First-principles data

Compound; Space group; Case; Functional; Result
Ti; P6/mmm; +1.5% uniaxial strain along [0001]; GFN1-xTB (tight binding); "energy difference ΔE with respect to the unstrained lattice 3.450 meV atom⁻¹; axial stress under uniaxial loading (tensile positive) 2.938 GPa"
orthorhombic ScCoP; Pnma; -; r²SCAN; "magnetization 0.25 T; spin polarization at E_F -13 %"